| formula | symmetry | theory | remark | result |
|---|---|---|---|---|
| CaZnGe | P63/mmc | optB86b-vdW | - | conventional cell volume 128.8 Å³; number of atoms in the cell 6; volume per atom 21.46 Å³ |
| Sc5SiS4 | I4/m | r2SCAN meta-GGA | - | conventional cell volume 366.0 Å³; number of formula units Z 2 |
| BaSrTlTaO6 | F-43m, no. 216 | r2SCAN+D3(BJ)-ATM | - | cell volume (40 atoms) 583.3 Å³ |
| L12 YIn3 | - | PET-OMAD-S (machine-learned potential) | - | conventional cell volume 95.01 Å³; number of formula units Z 1 |
| Y6BiSe4 | Cmcm, no. 63 | r2SCAN+rVV10 | - | volume of the unit cell 1123 Å³; number of formula units Z 4 |
| Nb2MoPt | Fm-3m, no. 225 | r2SCAN meta-GGA | - | volume of the conventional unit cell (16 atoms) 267.2 Å³ |
| Gd3CuO6 | P-1, no. 2 | r2SCAN meta-GGA | - | volume of the unit cell (10 atoms) 133.6 Å³ |
| LuMg3 | R3m, no. 160 | r2SCAN meta-GGA | - | cell volume V (hexagonal axes, 36 atoms) 876.2 Å³ |
| Ti3MoS7Se | P3m1, no. 156 | GFN1-xTB (tight binding) | doubtful: it relaxed to a cell whose proportions differ from the given one's by over 8% | unit cell volume (Z = 1) 210.8 Å³ |
| CoBe8Ga | R-3m, no. 166 | r2SCAN meta-GGA | - | unit cell volume (hexagonal axes, Z = 6) 535.8 Å³; volume per atom 8.930 Å³ |
| Sr2RuFeO6 | P4/mmm, no. 123 | GGA-PBEsol | - | unit cell volume (10 atoms) 114.6 Å³ |
| KNiO2 | C2/m, no. 12 | r2SCAN+U | - | volume of the unit cell (Z = 4) 274.9 Å³ |
| Cu2HfSSe2 | C2/m, no. 12 | GGA-PBEsol | - | unit cell volume 467.0 Å³; number of atoms in the cell 24 |
| BaMo2O4 | P2_1/m, no. 11 | r2SCAN+U | - | unit cell volume 218.0 Å³; number of atoms in the cell 14; volume per atom 15.57 Å³ |
| CaFeH3 | Pm-3m, no. 221 | GGA-PBEsol | - | cell volume V 41.45 Å³; number of formula units Z 1; volume per atom 8.289 Å³ |
| LuAlO3 | R-3c, no. 167 | r2SCAN+D3 | - | unit cell volume (hexagonal axes) 293.4 Å³; number of formula units Z 6; volume per atom 9.780 Å³ |
| CdMgSSe | P3m1, no. 156 | r2SCAN+D3(BJ) | - | cell volume 304.7 Å³; number of formula units Z 3 |
| MgCd3O4 | P-43m, no. 215 | PBE+D3(BJ) | - | conventional cell volume 122.6 Å³; number of formula units Z 1 |
| Ag5Pb2O6 | P-31m, no. 162 | r2SCAN meta-GGA | - | volume of the unit cell (Z = 1) 198.8 Å³; volume per atom 15.29 Å³ |
| BaO | Pm-3n, no. 223 | r2SCAN+rVV10 | - | cell volume (12 atoms) 386.2 Å³ |
| Ga2PAs | R-3m, no. 166 | DFT-LDA | - | unit-cell volume (hexagonal axes) 206.3 Å³; number of formula units Z 3; volume per atom 17.19 Å³ |
| RbSe | P6_3/m, no. 176 | r2SCAN meta-GGA | - | unit cell volume (12 atoms) 455.4 Å³; volume per atom 37.95 Å³ |
| KCuCl3 | P42/mbc | r2SCAN+U | - | unit cell volume (20 atoms) 473.8 Å³ |
| Fe2S3 | R-3c | PET-MAD-S 1.6 (machine-learned potential) | - | conventional cell volume (hexagonal axes) 405.3 Å³; number of atoms in the cell 30; volume per atom 13.51 Å³ |
| Al | - | GGA-PBE | - | unit-cell volume 65.80 Å³; number of atoms in the cell 4; volume per atom 16.45 Å³ |
| rock-salt SnTe | Fm-3m | PET-OMAD-S (machine-learned potential) | - | cell volume 247.7 Å³; number of formula units Z 4; volume per atom 30.97 Å³ |
| Cs2CdVBr6 | Fm-3m, no. 225 | r2SCAN+U+rVV10 | - | volume of the conventional unit cell (40 atoms) 1264 Å³ |
| BaNiAsH | P4/nmm, no. 129 | r2SCAN meta-GGA | - | volume of the conventional unit cell 158.1 Å³; number of formula units Z 2 |
| InGa7Se6S2 | P3m1, no. 156 | r2SCAN+D3(BJ) | - | cell volume 389.5 Å³; number of formula units Z 1; volume per atom 24.34 Å³ |
| SnSi4C5 | P3m1 | GGA-PBEsol | - | unit-cell volume (10 atoms) 115.8 Å³ |
| Ba3ZnN2O | P4/mmm | TM | - | unit cell volume 152.7 Å³; number of formula units Z 1 |
| MnPd2Cd | P2/m | r2SCAN meta-GGA | - | conventional cell volume 127.1 Å³; number of atoms in the cell 8; volume per atom 15.89 Å³ |